First-principles data

Hg2ZnTe3 (1 0 0) (I-4m2, #119), d_slab = 11.2 Å; TM (remark: doubtful: it includes the strain energy of another functional's geometry); surface energy: 0.23 J/m²
BaPd2As2 (I4/mmm, #139); r²SCAN; elastic constant (C11): 127 GPa; elastic constant (C12): 58.0 GPa; elastic constant (C13): 61.1 GPa; elastic constant (C33): 127 GPa; elastic constant (C44): 42.7 GPa; elastic constant (C66): 28.3 GPa
tetragonal CrO2(100)/chalcopyrite AgAlTe2(110) stack; r²SCAN+rVV10; shortest distance across: 1.73 Å; interface dipole: 0.765 eV
KIn3I4 (Cmmm, #65); r²SCAN; formation energy: -0.92 eV per atom
Ag2AsOF5 (Imm2, #44); evGW0@r²SCAN; calculated band gap: 5.14 eV
GaS2 (C222, #21); r²SCAN+rVV10; density: 3.17 g/cm³; energy above competing phases: 78 meV/atom; cohesive energy: 3.66 eV/atom
Nb3B3C (Cmcm, #63), single silicon impurity atom; r²SCAN (remark: it replaces B; with a chemical potential of -0.56 eV for the replaced atom); heat of solution from its element: 0.91 eV
MnZnB (Cmmm, #65); optB86b-vdW (remark: doubtful: it includes the strain energy of another functional's geometry); formation energy: -0.19 eV per atom
Ba2ZnN2 (I4/mmm), (101) surface; r²SCAN+rVV10; surface energy: 0.74 J/m²
In4B6O15 (R3, #146); r²SCAN; elastic constant (C15): 1.7 GPa
Pd2AgAu3In3 (P-62m); r²SCAN; volume: 18.1 Å³ per atom
LaGeSi (Immm); r²SCAN; reflectance (450 nm): 52 %; reflectance (550 nm): 50 %; reflectance (633 nm): 55 %; reflectance (650 nm): 56 %